{"compound": "SnSe on SnS", "method": "r²SCAN+rVV10", "E_bind [meV/Å²]": 22.43, "interlayer distance [angstrom]": 3.242, "interfacial dipole step ΔV [eV]": 0.025}
{"compound": "C", "space_group": "No. 227", "system": "W hopping between interstitial positions, diamond-cubic, charge state 0", "method": "DFT-r2SCAN", "migration barrier for 3D diffusion [eV]": 4.09}
{"compound": "I41md TaAs(001) on Fm-3m TiC(100)", "method": "r²SCAN+rVV10", "shortest nearest-neighbor distance across the interface [angstrom]": 2.13, "work function difference (TaAs minus TiC) [eV]": -0.146}
{"compound": "ZnRu₂Y₂", "space_group": "No. 71", "method": "DFT-r2SCAN", "cell volume per atom [Å^3/atom]": 19.9}
{"compound": "Li(110) (Im3̄m)/YZn(110) (Pm3̄m) stack", "method": "r²SCAN+rVV10", "interface separation energy [J/m^2]": 1.50, "shortest nearest-neighbor distance across the interface [angstrom]": 2.78, "work function difference (Li minus YZn) [eV]": -0.51}
{"compound": "Pt₂Sc₃Mg₃", "space_group": "No. 189", "method": "PET-OMat-S (machine-learned potential)", "bulk modulus [GPa]": 77}
{"compound": "Sn₂Ca₅Te₂", "space_group": "No. 64", "method": "r²SCAN + spin-orbit coupling", "Eg (r2SCAN+SOC) [eV]": 1.04}
{"compound": "Ge₂As₂Te₅(0001) (P3̄m1)/BaO₂(110) (I4/mmm) stack", "method": "r²SCAN+rVV10", "interface separation energy [J/m^2]": 0.370, "shortest nearest-neighbor distance across the interface [angstrom]": 3.49, "interface dipole barrier [eV]": 0.897}
{"compound": "InMg₂N", "space_group": "No. 63", "method": "DFT-HSE06", "heat of formation [eV/atom]": -0.45}
{"compound": "C₁₀H₇F₂N₃O", "space_group": "No. 2", "system": "at 1.5 GPa", "method": "PBEsol+D3", "computed bandgap energy [eV]": 3.04}
{"compound": "β-Ti₄Bi₂O₁₁", "system": "+1% uniaxial strain along [010]", "method": "MS-B86bl", "computed lowest direct band-gap energy E_dir [eV]": 2.865}
{"compound": "Sr2ZnBiP", "space_group": "P21/m", "system": "Li on Zn's site, in the growth that favours it most", "method": "r²SCAN+rVV10 with HSE06 band edges", "formation energy E_f of the defect with charge 0 for a Fermi level at the top of the valence band [eV]": 0.86, "formation energy E_f of the defect with charge -1 for a Fermi level at the top of the valence band [eV]": 0.87}
{"compound": "Ag₅Mg₅Sr₂", "space_group": "No. 47", "method": "isotropic Eliashberg theory in r²SCAN", "isotropic Migdal–Eliashberg critical temperature [K]": 0.0}
{"compound": "Cu₂K₂SeTe", "space_group": "No. 187", "method": "DFT-HSE06", "cell volume per atom [Å^3/atom]": 27.1}
{"compound": "IrTiSi", "space_group": "No. 157", "system": "Mn-on-Ti substitution (Mn_Ti), 1 in 9", "method": "SOGGA11", "energy of substitution [eV]": 1.49}
{"compound": "HgCdBe₂Se₄", "space_group": "No. 82", "method": "SOGGA11-X", "computed bandgap energy [eV]": 3.96}